LiTlHfTe3 in No. 63 by r²SCAN => cell volume 709.2 Å³, number of atoms in the cell 24, volume per atom 29.55 Å³
Lu2SnSe4 in No. 227 by r2SCAN+rVV10 => unit cell volume 1645 Å³, number of atoms in the cell 56
RuFeNiAl in No. 216 by MACE-MPA-0 (machine-learned potential) => volume of the unit cell (Z = 4) 205.2 Å³
rock salt scandium antimonide in No. 225 by r²SCAN => cell volume 203.2 Å³, number of atoms in the cell 8